Calculated properties

## RbVF4·2H2O [C2/c], at 300 K
r2SCAN+U results
lattice component of thermal conductivity (κ$_{l}$): 0.94 W m⁻¹ K⁻¹
lattice thermal conductivity κ$_{pure}$ of isotopically pure material: 0.94 W m⁻¹ K⁻¹
lattice thermal conductivity at a grain size of 100 nm: 0.92 W m⁻¹ K⁻¹
phonon thermal diffusivity D$_{ph}$: 0.43 mm²/s
C$_{V}$: 2.21 MJ/(m³ K)

## monoclinic SnAl<sub>2</sub>OCl<sub>6</sub> [P2<sub>1</sub>/c, No. 14]
r2SCAN+rVV10 results
ratio of bulk modulus to shear modulus: 2.08
v$_{l}$: 2.83 km s⁻¹
speed of sound (transverse waves): 1.53 km s⁻¹
average acoustic velocity: 1.71 km s⁻¹
Debye temperature: 172 K
theoretical minimum κ$_{L}$: 0.37 W m⁻¹ K⁻¹

## beryllium zinc sulfide (Be$_{2}$Zn$_{3}$S$_{5}$) [R3m, #160]
GGA-PBEsol results
Debye temperature Θ$_{D}$ from the average sound velocity: 435.7 K

## ScInGaAlS$_{6}$ [R3, #146]
WC results
remark: doubtful: it includes the strain energy of another functional's geometry
enthalpy of formation: -1.01 eV/atom

## La-Au-Bi compound La$_{3}$Au$_{3}$Bi$_{4}$ [I$\bar{4}$3d, #220], at 600 K
r2SCAN+rVV10 results
median phonon MFP for thermal transport: 29 nm
κ-weighted median phonon speed: 1.7 km s⁻¹
median lifetime of heat-carrying phonons: 12 ps

## HfTi3Bi3 [R-3]
r²SCAN results
net magnetization: 0.47 μB/atom

## Ca-Au-In compound CaAu$_{6}$In$_{2}$ [C2/m, #12]
r²SCAN results
electric field gradient (EFG) V$_{zz}$ at calcium nuclei: -1.75 ×10²¹ V/m²
calcium electric field gradient (EFG) asymmetry parameter: 0.57
magnitude of the Ca quadrupole coupling constant: 1.72 MHz
Ca NQR frequency ν$_{NQR}$ (highest line): 0.357 MHz
electric field gradient (EFG) V$_{zz}$ at indium nuclei: 6.67 ×10²¹ V/m²
indium electric field gradient (EFG) asymmetry parameter: 0.82

## Co3Ni8 [C2/m], (010) surface, ending in Co3Ni8 over Co3Ni8
r²SCAN results
specific surface energy: 2.55 J/m2

## MgZrZn [P4/nmm]
GGA-PBEsol results
density of electronic states g(E) within roughly 0.4 eV on either side of the Fermi level: 0.560 states/eV per atom

## lanthanum gallium telluride (La$_{3}$GaTe$_{6}$) [Cmc2$_{1}$, #36]
r2SCAN+rVV10 shifted to the HSE06 gap results
computed absorption edge offset above E$_{g}$: 0.20 eV
direct optical absorption onset E$_{onset}$ at 10 μm⁻¹: 2.45 eV
α$_{dir}$(589 nm): 5.2 per μm
ideal solar cell efficiency for a 0.5 μm thick absorber with direct absorption only: 23.5 %

## manganese aluminum nitride (MnAlN$_{2}$) [I$\bar{4}$2d, #122], (111)-oriented surface
r²SCAN results
specific surface energy: 1.82 J/m2

## La2SiO4Se [Pbcm], Zr on La's site, site 4d at 0.38 0.54 0.25
r2SCAN with HSE06 band edges results
number of unpaired electrons in the +1 charge state: 0.00
number of unpaired electrons in the 0 charge state: 1
number of unpaired electrons in the -1 charge state: 2
number of unpaired electrons in the -2 charge state: 1

## rubidium osmium fluoride (Rb$_{6}$OsF$_{12}$) [R$\bar{3}$, #148]
r²SCAN results
binding energy per atom relative to free atoms (SOC included): 3.68 eV/atom

## C7H14AgF3O3S4Si [P21], (10-1) surface, ending in F over 2 H (out of H4F), half a plane of H2C4O2, O, H2F (out of H4F), SF, S, C and 2 H
r2SCAN+rVV10 results
tensile surface stress τ averaged over in-plane directions: 0.0 N/m

## La-Y-Pd-Al compound LaYPd$_{4}$Al$_{2}$ [P$\bar{6}$m2, #187]
r²SCAN results
imaginary dielectric function ε$_{2}$ (interband only) at 0.5 eV: 97
imaginary dielectric function ε$_{2}$ (interband only) at 0.75 eV: 41
imaginary dielectric function ε$_{2}$ (interband only) at 1 eV: 26
imaginary dielectric function ε$_{2}$ (interband only) at 1.25 eV: 14
imaginary dielectric function ε$_{2}$ (interband only) at 1.5 eV: 11
imaginary dielectric function ε$_{2}$ (interband only) at 2 eV: 6.8

## Li2GeO3 [Cmc21], C on O's site, site 4a at 0 0.37 0.86
r2SCAN with HSE06 band edges results
remark: further charges may be stable
E(0/4+) - E$_{VBM}$: 2.03 eV
E$_{CBM}$ - E(0/4+): 3.64 eV
E(−/0) - E$_{VBM}$: 3.02 eV
E$_{CBM}$ - E(−/0): 2.65 eV
E(2−/−) - E$_{VBM}$: 4.97 eV

## Ge2SbTe4 [C2/m]
r2SCAN+rVV10 results
free-carrier plasma frequency: 2.96 eV
RMS Fermi velocity: 5.28 ×10⁵ m/s
λ × ρ$_{0}$: 31.0 ×10⁻¹⁶ Ω m²
lowest plasma frequency ω$_{p}$: 2.69 eV
maximum plasma frequency: 3.25 eV
ρλ product along the best axis: 27.2 ×10⁻¹⁶ Ω m²

## Ge$_{14}$As$_{26}$S$_{60}$ glass
r2SCAN+rVV10 results
remark: a learned potential made the glass
specific heat capacity in the harmonic approximation at 500 K: 0.489 J/(g K)
specific heat capacity in the harmonic approximation at 600 K: 0.495 J/(g K)

## C$_{12}$H$_{18}$N$_{4}$O$_{6}$ [P2$_{1}$/c, #14]
r2SCAN+rVV10 results
occupation n_2p per C atom: 2.6
normalized first moment of the occupied C 2p projected density of states about the VBM: -5.06 eV
occupation n_1s per H atom: 0.6
normalized first moment of the occupied H 1s projected density of states about the VBM: -5.01 eV
occupation n_2p per O atom: 4.4
normalized first moment of the occupied O 2p projected density of states about the VBM: -4.62 eV

## calcium zinc antimonide (CaZn$_{3}$Sb$_{3}$) [P6$_{3}$/m, #176]
r2SCAN+rVV10 results
electric field gradient (EFG) V$_{zz}$ at calcium nuclei: -0.99 ×10²¹ V/m²
calcium electric field gradient (EFG) asymmetry parameter: 0.00
magnitude of the Ca quadrupole coupling constant: 0.974 MHz
Ca NQR frequency ν$_{NQR}$ (highest line): 0.209 MHz
electric field gradient (EFG) V$_{zz}$ at zinc nuclei: -1.05 ×10²¹ V/m²
zinc electric field gradient (EFG) asymmetry parameter: 0.44

## titanium indium antimonide (Ti$_{8}$In$_{2}$Sb) [C2/m, #12]
r²SCAN results
occupation n_5s per Sb atom: 1.5
occupied Sb 5s band center relative to the Fermi level: -10.79 eV
occupation n_5p per Sb atom: 3.8
occupied Sb 5p band center relative to the Fermi level: -4.21 eV

## potassium mercury protactinium selenide (K$_{3}$Hg$_{2}$PaSe$_{6}$) [C2/m, #12]
r2SCAN+rVV10 results
enthalpy of formation: -1.12 eV/atom

## Hf-Ni-Pd-Pt compound HfNiPdPt [Pmmm, #47]
r²SCAN results
imaginary dielectric function ε$_{2}$ (interband only) at 0.5 eV: 0.03
imaginary dielectric function ε$_{2}$ (interband only) at 0.75 eV: 1.1
imaginary dielectric function ε$_{2}$ (interband only) at 1 eV: 7.2
imaginary dielectric function ε$_{2}$ (interband only) at 1.25 eV: 16
imaginary dielectric function ε$_{2}$ (interband only) at 1.5 eV: 25
imaginary dielectric function ε$_{2}$ (interband only) at 2 eV: 41

## L12 Fe$_{3}$Ga [Pm$\bar{3}$m, #221]
LDA results
net magnetization: 1.74 μB/atom